Within HSE, FeTlLiCl<sub>5</sub> [C2/c] is found to have a theoretical least direct gap of 2.69 eV and a theoretical band gap with spin-orbit coupling of 2.67 eV.
ZrS<sub>3</sub> [P2<sub>1</sub>/m] was studied in r2SCAN+D3, where its theoretical least direct gap equals 1.55 eV. Measurements on it find a smallest direct gap of 2.57 eV (ZrSe3 type, single crystal, E perpendicular to b, optical absorption).
RuBiSr<sub>2</sub>O<sub>6</sub> [P2<sub>1</sub>/c] was studied in HSE, where its theoretical least direct gap equals 1.37 eV.
Within HSE, AgSiP [R3m] is found to have a theoretical least direct gap of 1.72 eV and a theoretical band gap with spin-orbit coupling of 1.36 eV.
ZnMg<sub>2</sub>TeO<sub>6</sub> [R3] was studied in HSE, where its theoretical least direct gap equals 4.31 eV, its theoretical band gap with spin-orbit coupling equals 4.17 eV and its theoretical least direct gap with spin-orbit coupling equals 4.31 eV.
SnCu<sub>2</sub>CsCl<sub>8</sub> [P-1] was studied in r2SCAN+rVV10, where its theoretical least direct gap equals 0.39 eV and its theoretical band gap with spin-orbit coupling equals 0.35 eV.
Within HSE, ErPaMoO6 [P42nm] (remark: 4f levels left out) is found to have a theoretical least direct gap of 1.84 eV.
GeNbCl<sub>8</sub> [Cmmm] was studied in HSE, where its theoretical least direct gap equals 2.17 eV.
Cu<sub>2</sub>BrCl [I-42d] was studied in HSE, where its theoretical least direct gap equals 2.31 eV and its theoretical band gap with spin-orbit coupling equals 2.29 eV.
Within HSE, CrTeI [R3m] is found to have a theoretical least direct gap of 2.08 eV.
Within r2SCAN+U, VCrLi<sub>2</sub>O<sub>4</sub> [C2/m] is found to have a theoretical least direct gap of 1.49 eV.
Within r2SCAN+rVV10, Be<sub>2</sub>HgRb<sub>2</sub>Br<sub>6</sub> [P-1] is found to have a theoretical least direct gap of 4.71 eV and a theoretical band gap with spin-orbit coupling of 4.34 eV.
CH<sub>3</sub>NH<sub>3</sub>F [R3m] was studied in HSE, where its theoretical least direct gap equals 8.46 eV and its theoretical band gap with spin-orbit coupling equals 8.03 eV.
Within HSE, half-Heusler GaPtTa is found to have a theoretical least direct gap of 1.65 eV, a theoretical band gap with spin-orbit coupling of 1.48 eV and a theoretical least direct gap with spin-orbit coupling of 1.60 eV.
RbYZnBr6 [P312] was studied in r2SCAN+rVV10, where its theoretical least direct gap equals 3.89 eV.
Within r2SCAN+U+rVV10, VHfCl<sub>6</sub> [P-31c] is found to have a theoretical least direct gap of 2.41 eV and a theoretical band gap with spin-orbit coupling of 2.36 eV.